Simulation summary

DFT-r2SCAN run on CdZn2MnS4 [P3m1] finished: unit cell volume (8 atoms) = 171.7 Å³